La2CeYTi2O10 (Pm) / r2SCAN meta-GGA / Young's modulus E: 146 GPa
KBa11Ru3OsH24O3F (Pm) / r2SCAN meta-GGA / Young's modulus E: 69 GPa
amorphous C57H43 (1.752 g/cm3) / r2SCAN+rVV10 (remark: a learned potential made the glass) / elastic modulus: 105.749 GPa / mean coordination: 3.351 / bond length (mean): 1.450 Å / per-atom formation energy: 0.111 eV/atom / pressure P: 5.749 GPa